First-principles data

HISS predicts that a free-standing 2D crystal of WMo2S6 (+3% biaxial strain in its plane) has a calculated band gap of 1.48 eV.
DFT-r2SCAN predicts that SbO(AsO4) in C2/c has a calculated band gap of 2.87 eV.
DD-r2SCANH predicts that Li2Al2Se3Te in C2 has a calculated band gap of 4.22 eV.
DFT-HSE06 gives TlLuTe2 in R-3m, rhombohedral a calculated band gap of 0.96 eV.
DFT-HSE06 predicts that PbCr4S8 in C2/m, monoclinic has a calculated band gap of 0.00 eV.
TPSSh predicts that BeCdO2 in I-42d, tetragonal has a calculated band gap of 2.29 eV.
HSEsol gives RbTbSe2 in R-3m, rhombohedral (remark: 4f levels left out) a calculated band gap of 2.59 eV.
DFT-r2SCAN predicts that Sr2CaSiO5 in P4/ncc, tetragonal has a calculated band gap of 4.54 eV.
DFT-HSE06 predicts that Ti5Ru3 in P4/mmm, tetragonal (+2.4% biaxial strain in the (100) plane, other dimensions held) has a calculated band gap of 0.00 eV.
r2SCAN0 gives C2P2Te3 in Pnma, orthorhombic a calculated band gap of 1.15 eV.
DFT-HSE06 gives MgZnTe2 in P-4m2, tetragonal (-1.5% biaxial strain in the (001) plane) a calculated band gap of 2.63 eV.
DFT-HSE06 predicts that Zn4Sn2SeS3Cl8 in Pm has a calculated band gap of 1.88 eV.
DFT-HSE06 gives Sr(HF2)2 in Fddd, orthorhombic a calculated band gap of 9.78 eV.
B3LYP predicts that C6H8Cl2N2Pd in P2/c, monoclinic (+2% biaxial strain in the (010) plane, other dimensions held) has a calculated band gap of 3.36 eV.
r2SCAN+SOC predicts that NbWMo2Si8 in Pmmm, orthorhombic has a calculated band gap of 0.00 eV.
HSE06+D3 predicts that HgCdTe2 in P3221, trigonal has a calculated band gap of 1.31 eV.
DD-r2SCANH gives Ga4B2N4AsP in Cm, monoclinic a calculated band gap of 2.10 eV.
DFT-HSE06 predicts that Li6SbAs in P-3m1 (2 + 2 superlattice) has a calculated band gap of 0.85 eV.
DFT-r2SCAN predicts that DyNiSb2 in P4/nmm, tetragonal (remark: 4f levels left out) has a calculated band gap of 0.00 eV.
DFT-HSE06 gives K4PbSnGe2 in I-4 a calculated band gap of 1.25 eV.
DFT (LDA) gives Y2Ga2Se in R-3m, rhombohedral a calculated band gap of 0.00 eV.
DD-r2SCANH with spin-orbit coupling predicts that RbBiF4 in Ama2, orthorhombic has a calculated band gap of 8.33 eV.
HSE06+D3 gives Y2NiBi2 in R3m, rhombohedral a calculated band gap of 0.00 eV.
DFT-HSE06 predicts that the (110) surface of CoGaGe in F-43m, cubic (5.9 Å film) has a calculated band gap of 0.00 eV.